DFT results

crystal	space group	theory	result
orange HgI$_2$	I4$_1$/amd	rVV10	cell volume (48 atoms) 1967 Å³
Ni$_2$RuS$_4$	Imma	r²SCAN	conventional cell volume (Z = 4) 433.2 Å³; volume per atom 15.47 Å³
V$_2$W$_3$C$_2$N$_3$	Pm	AM05	volume of the conventional unit cell (Z = 1) 95.32 Å³; volume per atom 9.532 Å³
Pt3Zn3Sn2	Pmm2	GGA-PBEsol	unit cell volume 134.7 Å³; number of atoms in the cell 8
BaCaMo2N2	P-4m2	r2SCAN+SOC	conventional cell volume 114.3 Å³; number of atoms in the cell 6
Pb$_3$GeSe$_4$	R-3m	GFN1-xTB (tight binding)	volume of the conventional unit cell (hexagonal axes, 24 atoms) 581.2 Å³; volume per atom 24.21 Å³
MgFe$_2$O$_3$	Immm	r²SCAN	unit-cell volume (12 atoms) 114.3 Å³
TiHf$_2$C$_2$N	I4mm	MACE-MPA-0 (machine-learned potential)	unit-cell volume (Z = 2) 138.5 Å³